Calculated properties

Calculations on zirconium molybdenum germanide (ZrMoGe) [Pnma, #62] with r2SCAN meta-GGA yield a ρ (I ∥ a) at 300 K of 33 μΩ cm, a resistivity ρ$_b$ at T = 300 K of 54 μΩ cm and a ρ (I ∥ c) at 300 K of 38 μΩ cm.

Calculations on WNi3 [P63/mmc] with EAM (force field) yield a wavenumber of the lowest-lying optical phonon at the Brillouin zone centre (negative if imaginary) of -90.02 cm-1.

Calculations on calcium iridium platinum silicide (Ca$_2$Ir$_3$PtSi$_4$) [P$\bar{4}$m2, #115] with r2SCAN meta-GGA yield a plasma energy ħω_p of 3.93 eV, a Fermi velocity v$_F$ (rms) of 4.06 ×10⁵ m/s, a ρ$_{0λ}$ product of 15.3 ×10⁻¹⁶ Ω m², an ω$_p$,min of 2.44 eV, a maximum plasma energy ħω_p of 4.49 eV and a ρλ product along the best axis of 12.2 ×10⁻¹⁶ Ω m².

With r2SCAN+U, we obtain for the (100) face of barium chromium fluoride (BaCrF$_4$) [I4/mcm, #140] (2 F termination above BaCr) a computed band gap at the surface of 3.19 eV.

With r2SCAN+rVV10, we obtain for La2Mg2Sb3 [C2/m] a plasma energy ħω_p of 1.72 eV, a Fermi velocity v$_F$ (rms) of 2.38 ×10⁵ m/s, a ρ$_{0λ}$ product of 45.1 ×10⁻¹⁶ Ω m², an ω$_p$,min of 1.13 eV, a maximum plasma energy ħω_p of 2.24 eV and a ρλ product along the best axis of 27.2 ×10⁻¹⁶ Ω m².

With r2SCAN+rVV10, we obtain for Hg(ClO3)(OH) [Pbcm] an energy above hull (E$_{hull}$) of 131 meV per atom, an E$_{coh}$ per atom of 2.63 eV atom⁻¹, a D$_{calc}$ of 5.33 g/cm^3 and a formation energy per atom including spin-orbit coupling of -0.374 eV atom⁻¹.

Calculations on palladium germanide (Pd$_5$Ge) [C2/m, #12] (keeping the Cu$_5$Ge lattice) with PET-OMat-S (machine-learned potential) yield a wavenumber of the lowest-lying optical phonon at the Brillouin zone centre (negative if imaginary) of 121.5 cm-1.

With a dielectric-dependent hybrid with spin–orbit coupling, we obtain for the junction between KNbO$_3$ and La$_{0.5}$Bi$_{0.5}$GaO$_3$ on La$_{0.5}$Bi$_{0.5}$GaO$_3$(001) an E$_v$(KNbO$_3$) - E$_v$(La$_{0.5}$Bi$_{0.5}$GaO$_3$) of -0.650 eV, a computed band gap of KNbO$_3$ of 2.994 eV and a computed band gap of La$_{0.5}$Bi$_{0.5}$GaO$_3$ of 4.082 eV.

With r2SCAN meta-GGA, we obtain for mercury aluminum oxide (HgAl$_2$O$_4$) [P$\bar{4}$2m, #111] a G$_{Hill}$ of 37.42 GPa, a Hill Young's modulus E$_H$ of 101.0 GPa, a C11 of 140.7 GPa, a C12 of 109.5 GPa and a C13 of 81.99 GPa.

Calculations on LiGe$_2$N$_3$ [Cmc2$_1$, #36] with HSE06 hybrid DFT yield a net magnetic moment μ of 0.00 μB per atom.

With r2SCAN meta-GGA, we obtain for the (110) face of lanthanum iridium silicide (LaIrSi) [P2$_1$3, #198] (La termination above LaIrSi) a change in distance of the outermost La atoms from the slab midplane on relaxation of -0.30 Å.

Calculations on Y4BNS2 [P2/m, no. 10] with DFT (PBEsol) yield a Debye characteristic temperature from elastic data of 474.7 K.

Calculations on Tl$_2$Np$_3$TeO$_{12}$ [P$\bar{1}$, #2] with r2SCAN+U yield a computed electronic band gap of 1.41 eV.

Calculations on intermetallic Zr$_2$CoAl$_8$ [P4/mmm, #123] with r2SCAN meta-GGA yield a bulk elastic modulus of 117 GPa.

Calculations on Tl2Ni(SO4)2·6H2O [P21/c] with r2SCAN+U yield a mean Tl on-site force constant of 29 N/m, a mean Ni on-site force constant of 230 N/m, a mean H on-site force constant of 259 N/m, a mean S on-site force constant of 1189 N/m and a mean O on-site force constant of 437 N/m.

With GFN1-xTB (tight binding), we obtain for ZnTi2O4 [Fd-3m] (+2% biaxial strain in the (111) plane) a computed electronic band gap of 0.00 eV.

Calculations on intermetallic Y$_3$Fe$_6$CoNi$_2$ [R$\bar{3}$m, #166] with r2SCAN with spin–orbit coupling yield a magnetocrystalline anisotropy energy per unit volume of -0.96 MJ/m³, a magnetocrystalline anisotropy (MCA) of -0.12 meV per magnetic atom and a spin contribution to the magnetization of 1.00 T.

With HSE06+D3, we obtain for a sheet of ZrPt$_2$S$_2$Se$_4$ [Cm, #8] (1 monolayer) a cleavage energy E$_{cl}$ of 0.29 J m-2.

Calculations on MoUCa<sub>2</sub>O<sub>6</sub> [#146] with r2SCAN+U yield an energy above hull (E$_{hull}$) of 23 meV per atom and a D$_{calc}$ of 6.15 g/cm^3.

Calculations on Ca2In3Bi3 [Pmmm] with r2SCAN+rVV10 yield a spectral reflectance R(λ) at 450 nm of 70 %, a spectral reflectance R(λ) at 550 nm of 74 %, a spectral reflectance R(λ) at 633 nm of 75 % and a spectral reflectance R(λ) at 650 nm of 75 %.

Calculations on silver zinc indium sulfide (Ag$_2$ZnIn$_2$S$_5$) [Cm, #8] with r2SCAN meta-GGA yield a C11 of 101 GPa, a C12 of 39.3 GPa, a C13 of 53.8 GPa, a C22 of 91.3 GPa, a C23 of 50.4 GPa and a C33 of 81.0 GPa.

Calculations on intermetallic Sc$_3$Cu$_2$Zn$_4$ [C2/m, #12] with r2SCAN meta-GGA yield a width of the energy range where the principal components of Re ε differ in sign of 0.00 eV and a mean interband ε″ (800–2500 nm) of 43.

With HSE06 hybrid DFT, we obtain for Rb$_2$Ge$_4$O$_7$ [P$\bar{3}$m1, #164] a computed electronic band gap of 4.45 eV.

Calculations on Y$_6$C$_2$N [C2/m, #12] with r2SCAN+rVV10 yield a net magnetic moment μ of 0.11 μB per atom.